Computed values

At the r2SCAN+rVV10 level, AgInTeS (space group I212121) shows a mass per unit volume of 5.59 g cm⁻³. At the r2SCAN+rVV10 level, Ag3TaF8 (space group C222) shows a mass per unit volume of 5.49 g cm⁻³. At the DFT-r2SCAN level, Cr4C3N (space group P-6m2) shows a mass per unit volume of 6.62 g cm⁻³, an energy relative to competing phases of 105 meV atom⁻¹, a cohesive energy of the solid of 5.31 eV per atom and a N(E_F) of 0.28 per eV per atom. According to DFT-r2SCAN, Lu2Mn3Ru (space group P63/mmc) has a mass per unit volume of 9.66 g cm⁻³, an energy relative to competing phases of -10 meV atom⁻¹, a cohesive energy of the solid of 4.37 eV per atom and a N(E_F) of 0.94 per eV per atom. At the r2SCAN+rVV10 level, a-Ta0.91W0.09Ox (remark: a learned potential made the glass) shows a mass density ρ_m of 7.255 g cm⁻³, a Young's modulus E of 87.930 GPa, an average cation coordination of 5.643, a mean nearest-neighbour bond distance of 1.947 Å and an energy of formation of -2.948 eV per atom. At the DFT-r2SCAN level, MnCo3Ge2 (space group P-3m1) shows a mass per unit volume of 8.89 g cm⁻³. At the DFT-r2SCAN level, Co2P (space group P-6) shows a mass per unit volume of 7.77 g cm⁻³, an energy relative to competing phases of 59 meV atom⁻¹, a cohesive energy of the solid of 4.68 eV per atom and a N(E_F) of 0.16 per eV per atom. In experiments on Co2P (Pnma), the density is 7.55 g/cm³ (X-ray). At the DFT-PBEsol level, MnCoSn (space group I4mm) shows a mass per unit volume of 8.926 g cm⁻³, a nearest-neighbor distance averaged over all atoms of 2.604 Å, a unit-cell parameter a of 3.179 Å, a lattice constant c of 8.565 Å and an average Sn-site bond length (14 nearest neighbors) of 2.856 Å. Measurements on MnCoSn (Ni2In type, P63/mmc) find a density of 9.17 g/cm³ (295 K, X-ray density, X-ray powder diffraction). According to DFT-r2SCAN, CuGa3O6 (space group C2/m) has a mass per unit volume of 5.81 g cm⁻³, an energy relative to competing phases of 99 meV atom⁻¹ and a cohesive energy of the solid of 4.57 eV per atom. At the DFT-r2SCAN level, ScTiW2C4 (space group P-3m1) shows a mass per unit volume of 9.98 g cm⁻³, a cohesive energy of the solid of 7.42 eV per atom and a N(E_F) of 0.48 per eV per atom. At the r2SCAN+U+rVV10 level, Cu2VO3(AsO4) (space group Cm) shows a mass per unit volume of 4.50 g cm⁻³ and an energy relative to competing phases of 21 meV atom⁻¹. According to DFT-r2SCAN, Na2LiNb2O6 (space group C2/m) has a mass per unit volume of 4.21 g cm⁻³ and a cohesive energy of the solid of 5.61 eV per atom. At the DFT-r2SCAN level, Y4Sb3Bi (space group P2/c) shows a mass per unit volume of 6.359 g cm⁻³, a nearest-neighbor distance averaged over all atoms of 3.103 Å, a unit-cell parameter a of 7.641 Å, a unit cell dimension b of 8.821 Å, a lattice constant c of 7.640 Å and an interaxial angle β in the conventional cell of 109.4 °. At the DFT-r2SCAN level, Mn3WN4 (space group P-43m) shows a mass per unit volume of 6.75 g cm⁻³ and a cohesive energy of the solid of 5.23 eV per atom. At the a learned potential level, a-Mg0.59Si0.41O1.41 shows a ρ_mass of 2.729 g cm⁻³, an atom density of 81.805 atoms/nm³ and a mean coordination of the cations of 4.516. At the DFT-r2SCAN level, Y4Ni3Ge (space group Pm) shows a mass per unit volume of 5.99 g cm⁻³, an energy relative to competing phases of 39 meV atom⁻¹, a cohesive energy of the solid of 4.82 eV per atom and a N(E_F) of 0.66 per eV per atom.